Calculated properties

According to r2SCAN+rVV10, Cu3VTe3Se (R3m) has a unit cell volume (hexagonal axes, Z = 3) of 578.9 Å³.
At the GFN1-xTB (tight binding) level, ordered W<sub>0.75</sub>Mo<sub>0.25</sub>S<sub>0.5</sub>Se<sub>1.5</sub> (P3m1, #156) (remark: doubtful: it relaxed to a cell whose proportions differ from the given one's by over 8%) shows a unit cell volume (12 atoms) of 221.7 Å³ and a volume per atom of 18.48 Å³.
According to PBEsol, TaCo2Al (Fm-3m) has a unit cell volume of 204.2 Å³, a number of formula units Z of 4 and a volume per atom of 12.76 Å³.
At the PET-OMAD-S (machine-learned potential) level, ZrTaSiGe (Pmm2, #25) shows a unit cell volume (Z = 2) of 137.1 Å³ and a volume per atom of 17.14 Å³.
According to PBEsol, Hg<sub>2</sub>PF (R3m, #160) has a unit cell volume (hexagonal axes, Z = 3) of 277.3 Å³.
According to r2SCAN, CoPt<sub>4</sub>Ni<sub>2</sub>Cu (P4mm, #99) has a unit cell volume (Z = 1) of 106.2 Å³.
At the LDA level, Ca<sub>2</sub>MgAuN (P4/mmm, #123) shows a unit cell volume of 94.17 Å³ and a number of atoms in the cell of 5.
According to r2SCAN+rVV10, C<sub>2</sub>H<sub>8</sub>ClN<sub>5</sub>O (P-1, #2) has a unit cell volume (Z = 2) of 312.9 Å³ and a volume per atom of 9.202 Å³.
According to AM05, hcp elemental gallium (P6<sub>3</sub>/mmc, #194) has a unit cell volume of 35.82 Å³, a number of atoms in the cell of 2 and a volume per atom of 17.91 Å³.
At the r2SCAN+SOC level, Fr3RbAg4 (Pmmm) shows a unit cell volume of 346.7 Å³ and a number of formula units Z of 1.
At the r2SCAN+rVV10 level, CdCl2-type nickelous chloride shows a unit cell volume (hexagonal axes) of 176.6 Å³, a number of formula units Z of 3 and a volume per atom of 19.62 Å³.
According to PET-OMAD-S (machine-learned potential), Cu<sub>3</sub>S<sub>2</sub> (P4mm, #99) has a unit cell volume (5 atoms) of 72.58 Å³.
At the r2SCAN+rVV10 level, C<sub>7</sub>H<sub>6</sub>BrCl (Pna2<sub>1</sub>, #33) shows a unit cell volume of 717.6 Å³, a number of atoms in the cell of 60 and a volume per atom of 11.96 Å³.
According to MACE-MPA-0+D3(BJ) (machine-learned potential), SnSiO<sub>4</sub> (I4<sub>1</sub>md, #109) has a unit cell volume of 243.2 Å³ and a number of formula units Z of 4.
According to HSE06, Pt<sub>2</sub>BPS<sub>2</sub> (P2<sub>1</sub>, #4) has a unit cell volume of 172.9 Å³, a number of atoms in the cell of 12 and a volume per atom of 14.41 Å³.
At the PBEsol level, Hf2Nb (P-3m1) shows a unit cell volume (Z = 2) of 125.2 Å³ and a volume per atom of 20.86 Å³.
According to r2SCAN+U, BaPbCr<sub>2</sub>O<sub>5</sub> (P-1, #2) has a unit cell volume (54 atoms) of 810.5 Å³ and a volume per atom of 15.01 Å³.
According to rev-vdW-DF2, HgHO (C2/m) has a unit cell volume of 207.1 Å³ and a number of atoms in the cell of 12.
According to r2SCAN, ReO(CN) (P3m1, #156) has a unit cell volume of 51.48 Å³, a number of atoms in the cell of 4 and a volume per atom of 12.87 Å³.
At the r2SCAN level, CsCl-type thallium monoiodide (Pm-3m, #221) shows a unit cell volume of 76.48 Å³ and a number of atoms in the cell of 2.
According to r2SCAN+U, Ni<sub>4</sub>Nb<sub>2</sub>O<sub>9</sub> (P-3c1, #165) has a unit cell volume (30 atoms) of 317.4 Å³.
At the LDA level, ZrTi2ZnIn2 (I4/mmm) shows a unit cell volume (24 atoms) of 424.3 Å³.
At the PBE level, K<sub>2</sub>PdAs<sub>2</sub> (Cmcm, #63) shows a unit cell volume (20 atoms) of 559.8 Å³ and a volume per atom of 27.99 Å³.
At the r2SCAN level, Sr<sub>3</sub>V<sub>2</sub>MoGe<sub>3</sub> (P2<sub>1</sub>/m, #11) shows a unit cell volume (Z = 8) of 1743 Å³ and a volume per atom of 24.21 Å³.
At the PBEsol level, SbBN<sub>2</sub> (P3m1, #156) shows a unit cell volume of 42.17 Å³ and a number of formula units Z of 1.
At the HSE06 level, ZnGaSnBi2Sb (Imm2) shows a unit cell volume of 394.6 Å³, a number of atoms in the cell of 12 and a volume per atom of 32.88 Å³.
According to optPBE-vdW, LaGeAl (P6<sub>3</sub>/mmc, #194) has a unit cell volume of 143.9 Å³ and a number of formula units Z of 2.
At the PET-OMAD-S (machine-learned potential) level, MgZn<sub>3</sub>STe<sub>3</sub> (Pmm2, #25) shows a unit cell volume of 213.6 Å³ and a number of formula units Z of 1.
According to r2SCAN, Al<sub>2</sub>STe<sub>2</sub> (Imm2, #44) has a unit cell volume of 296.3 Å³ and a number of formula units Z of 2.
According to SCAN, Ge<sub>3</sub>SeTe<sub>2</sub> (C2/m, #12) has a unit cell volume of 594.8 Å³ and a number of atoms in the cell of 24.
At the PBE level, Ac<sub>2</sub>O<sub>2</sub>Se (P2<sub>1</sub>/m, #11) shows a unit cell volume of 246.5 Å³ and a number of atoms in the cell of 10.
At the PET-MAD-S 1.6 (machine-learned potential) level, Sc<sub>4</sub>AsTe<sub>3</sub> (I4/mmm, #139) shows a unit cell volume (Z = 2) of 390.3 Å³.